Calculated properties

formula & symmetry & system & method & result \\
\hline
Li$_{2}$HfN$_{2}$ & Pmma, #51 & - & DFT (r2SCAN) & mass per unit volume 6.06 g/cc; ΔE vs. competing phases 105 meV/atom; atomisation energy per atom 5.07 eV atom⁻¹ \\
TmFeNi$_{3}$B$_{4}$ & Pmn2$_{1}$, #31 & - & DFT (PBE) & mass per unit volume 8.37 g/cc; ΔE vs. competing phases 48 meV/atom; DOS at the Fermi level 0.46 per eV per atom \\
Cs3Cu7Se6 & Cm & no spin & r2SCAN+rVV10 & mass per unit volume 5.91 g/cc; atomisation energy per atom 3.56 eV atom⁻¹; DOS at the Fermi level 0.433 per eV per atom \\
Rh$_{2}$TiSn & Fm$\bar{3}$m, #225 & - & DFT (r2SCAN) & mass per unit volume 9.85 g/cc; atomisation energy per atom 5.41 eV atom⁻¹; DOS at the Fermi level 0.99 per eV per atom \\
La$_{2}$RuRhGe$_{2}$ & P$\bar{4}$m2, #115 & - & DFT (r2SCAN) & mass per unit volume 7.87 g/cc; ΔE vs. competing phases 14 meV/atom; atomisation energy per atom 5.42 eV atom⁻¹; DOS at the Fermi level 0.53 per eV per atom \\
RbClF$_{2}$ & I4/mcm, #140 & - & r2SCAN+rVV10 & mass per unit volume 3.33 g/cc; ΔE vs. competing phases 7 meV/atom; atomisation energy per atom 2.82 eV atom⁻¹ \\
spinel MgSc$_{2}$Se$_{4}$ & Fd$\bar{3}$m, #227 & - & DFT (r2SCAN) & mass per unit volume 4.09 g/cc; ΔE vs. competing phases -6 meV/atom; atomisation energy per atom 4.67 eV atom⁻¹ \\
Ta3NbIrPt3 & Pmm2 & no spin & DFT (PBE) & mass per unit volume 17.86 g/cc; atomisation energy per atom 7.53 eV atom⁻¹; DOS at the Fermi level 0.94 per eV per atom \\